* tetragonal Fe2Ba2OS2F2 (I4/mmm, tetragonal): HSE06 hybrid DFT IR intensity of the strongest mode (HSE06) 1243 km/mol per formula unit, total IR intensity per unit volume (HSE06) 24.47 km/mol per Å³, fraction of the total IR intensity in the strongest line (HSE06) 31 %, highest Γ-point phonon frequency without LO–TO splitting (HSE06) 418 1/cm